With perturbation theory (r²SCAN), we obtain for CdSiAsP (I212121) a high-frequency dielectric constant used as input to AMSET of 10.4.